{"compound": "ordered Ta0.5Nb0.5Co2", "space_group": "P-3m1", "method": "PET-OMat-S (machine-learned potential)", "remark": "without LO-TO splitting", "maximum zone-center phonon frequency (no LO-TO splitting) [cm-1]": 356}
{"compound": "ordered Sc2BiSb0.5As0.5", "space_group": "P2/m", "system": "antimony-121 Mössbauer spectra", "method": "r2SCAN+rVV10", "δ(Sb) relative to InSb [mm/s]": 1.37, "Sb quadrupole coupling constant [mm/s]": 0.11, "EFG V_zz (Sb) [×10²¹ V/m²]": -0.25, "asymmetry parameter η of the Sb EFG tensor": 0.09}
{"compound": "C9H12ClN3O3Zn", "space_group": "P-1", "method": "r2SCAN+rVV10", "energy above the convex hull [meV per atom]": 196, "cohesive energy (E_coh) [eV per atom]": 4.62, "density ρ [g/cm³]": 1.79}
{"compound": "C10H9Cl2N3O5", "space_group": "P-1", "method": "r2SCAN+rVV10", "hole effective mass along [110] [m₀]": 3.7, "hole mass along an axis tilted 20° from [1−10] [m₀]": 29}
{"compound": "CH3N3O2S", "space_group": "P-1", "method": "DD-r2SCANH", "calculated bandgap [eV]": 8.18}
{"compound": "ordered MoGe0.5Si1.5", "space_group": "P4/nmm", "method": "PBEsol", "lowest Γ-point phonon frequency excluding acoustic modes (imaginary reported as negative) [cm-1]": 162.5, "phonon-limited basal-plane resistivity at 300 K [micro-ohm cm]": 20.64, "c-axis electron-phonon resistivity at 300 K [micro-ohm cm]": 14.15, "λ": 0.098, "average distance an electron travels between collisions at 300 K [nm]": 30.99}
{"compound": "Ba3LaTe4", "space_group": "Cmmm", "method": "r2SCAN+rVV10", "hyperbolic bandwidth [eV]": 0.00, "average interband contribution to Im(ε) in the 800–2500 nm range": 1.1}
{"compound": "technetium phosphide Tc3P", "space_group": "I-42m", "method": "r²SCAN", "highest Γ-point phonon frequency without LO–TO splitting [cm-1]": 450, "minimum optical vibrational frequency [cm-1]": 31, "rms vibrational wavenumber [cm-1]": 237.4}
{"compound": "calcium hafnium oxide Ca2HfO4", "space_group": "Pbam", "system": "neutral vacancy on the hafnium sublattice, Hf-rich", "method": "r²SCAN", "E_form [eV]": 16.37}
{"compound": "hexagonal niobium nitride (10-10) on sodium hydride (100)", "method": "r2SCAN+rVV10", "remark": "this method failed a lab check: work of separation", "work of separation W_sep [J m⁻²]": 0.536}
{"compound": "calcium vanadium oxide CaV4O8", "space_group": "C2/m", "method": "r2SCAN+U", "energy above the convex hull [meV per atom]": 90, "density ρ [g/cm³]": 3.75}
{"compound": "yttrium gold indium oxide Y4AuInO", "space_group": "Cmcm", "method": "r²SCAN", "real dielectric function ε_1(633 nm)": -2.0, "imaginary part of the relative permittivity at 633 nm": 18}